Computed values

Compound	Space group	Functional	Remark	Ratio of bulk to shear moduli (K/G)	Longitudinal wave velocity [km/s]	Sound velocity v_T (shear mode) [km/s]	Average sound velocity [km/s]	T_Debye [K]	κ_ph,min [W/m-K]
Mg4RuIrSn2	P-6m2	r²SCAN	metallic, and in good metals electrons carry most of the heat	2.36	4.73	2.46	2.75	306	0.75
Sc2ZrCu4Si4	Immm	r²SCAN	metallic, and in good metals electrons carry most of the heat	1.48	6.87	4.10	4.54	550	1.4
CaCo2Ga2B	P4/mmm	r²SCAN	metallic, and in good metals electrons carry most of the heat	1.49	6.03	3.59	3.97	489	1.3
AgPtGaO4	Imma	r²SCAN	-	3.58	5.11	2.31	2.60	337	1.0
Sc8Cu2In	C2/m	r²SCAN	metallic, and in good metals electrons carry most of the heat	2.19	5.09	2.71	3.03	324	0.76
CaNi5Si2	Immm	r²SCAN	metallic, and in good metals electrons carry most of the heat	1.86	6.17	3.45	3.84	483	1.3
MgV4O8	Cm	r²SCAN+U	-	2.29	7.41	3.89	4.35	574	1.7
VCoRhGa	F-43m	r²SCAN	metallic, and in good metals electrons carry most of the heat	2.66	5.92	2.96	3.32	422	1.2
AgV2F12	P-1	r²SCAN+rVV10	-	2.16	3.07	1.65	1.84	234	0.65
Dy2O2(CN2)	P-3m1	r²SCAN	-	4.80	5.04	2.03	2.30	285	0.88
ZnMnAl4Se8	C2	r²SCAN	-	1.73	4.24	2.42	2.69	275	0.60
C5H8N4O4	Cc	r²SCAN+rVV10	-	2.85	4.30	2.10	2.36	339	1.1
PdTe2O5	C2/c	r²SCAN+rVV10	-	1.57	3.66	2.15	2.38	291	0.74
Ca4Ir8P7	P2_1/m	r²SCAN	metallic, and in good metals electrons carry most of the heat	2.63	5.13	2.58	2.89	336	0.87
rhombohedral bismuth(III) iodide	R-3	r²SCAN+rVV10	-	1.74	1.93	1.10	1.22	104	0.19
Sr3Zn4Ga4	Immm	r²SCAN	metallic, and in good metals electrons carry most of the heat	1.63	4.14	2.40	2.67	280	0.62